Computed values

With r²SCAN+D4, we obtain for YHf (space group P4/nmm) a cell volume V of 108.0 Å³, a number of formula units Z of 2 and a volume per atom of 27.01 Å³.
Calculations on Cu2Ag4Au2Al (space group No. 8) with r²SCAN yield a volume of the conventional unit cell (Z = 2) of 284.3 Å³.